{"compound": "B14FeY4", "space_group": "#128", "method": "r2SCAN", "net magnetic moment μ [μB per atom]": 0.00}
{"compound": "Mg3Co3(AsO4)4", "space_group": "P21/c", "method": "r²SCAN+U", "net magnetic moment μ [μB per atom]": 0.00}